r2SCAN run on UNi4Zn [#216] finished: electronic density of states at the Fermi level N(E_F) = 1.06 per eV per atom
r2SCAN run on LaHf2CuP4 [#63] finished: electronic density of states at the Fermi level N(E_F) = 0.15 per eV per atom
r2SCAN run on TaNbPtAu [P4mm] finished: electronic density of states at the Fermi level N(E_F) = 1.03 per eV per atom
r²SCAN+rVV10 run on Sb2AsP [#6] finished: electronic density of states at the Fermi level N(E_F) = 0.087 per eV per atom
r2SCAN run on Y2FeNi [#38] finished: electronic density of states at the Fermi level N(E_F) = 0.62 per eV per atom
r2SCAN run on MgFe3Rh4 [#47] finished: electronic density of states at the Fermi level N(E_F) = 0.29 per eV per atom
r2SCAN run on MgRhPdSb [#216] finished: electronic density of states at the Fermi level N(E_F) = 0.60 per eV per atom
r2SCAN run on La4NiIr2 [#12] finished: electronic density of states at the Fermi level N(E_F) = 0.81 per eV per atom
r²SCAN+U run on KCu2SnF8 [#2] finished: electronic density of states at the Fermi level N(E_F) = 0.38 per eV per atom
r2SCAN run on Mn3Se2S2 [#2] finished: electronic density of states at the Fermi level N(E_F) = 0.14 per eV per atom
r2SCAN run on TaPd2Zn [#123] finished: electronic density of states at the Fermi level N(E_F) = 0.46 per eV per atom
r2SCAN run on Tc8N [P-3m1] finished: electronic density of states at the Fermi level N(E_F) = 0.74 per eV per atom
r2SCAN run on Sc4IrAu3 [#123] finished: electronic density of states at the Fermi level N(E_F) = 0.64 per eV per atom
r2SCAN run on MgCr4S8 [#160] finished: electronic density of states at the Fermi level N(E_F) = 0.23 per eV per atom
r2SCAN run on ScPt9Al2 [P4/mmm] finished: electronic density of states at the Fermi level N(E_F) = 0.63 per eV per atom
r2SCAN run on TiPdCu2Zn [#11] finished: electronic density of states at the Fermi level N(E_F) = 0.51 per eV per atom
r2SCAN run on La2PdCu3P4 [#115] finished: electronic density of states at the Fermi level N(E_F) = 0.30 per eV per atom
r2SCAN run on Ni5IrZn4 [#123] finished: electronic density of states at the Fermi level N(E_F) = 0.54 per eV per atom
r2SCAN run on MnFeSi [P-62m] finished: electronic density of states at the Fermi level N(E_F) = 0.52 per eV per atom
r2SCAN run on UPd2Ga [#62] finished: electronic density of states at the Fermi level N(E_F) = 0.56 per eV per atom
r2SCAN run on Hf4C2Te [#166] finished: electronic density of states at the Fermi level N(E_F) = 0.49 per eV per atom
r2SCAN run on SrAg2InGa [#44] finished: electronic density of states at the Fermi level N(E_F) = 0.40 per eV per atom
r2SCAN run on Sr3Rh3Zn [#63] finished: electronic density of states at the Fermi level N(E_F) = 0.44 per eV per atom
r2SCAN run on Sc4Ni3Cu2 [#12] finished: electronic density of states at the Fermi level N(E_F) = 0.70 per eV per atom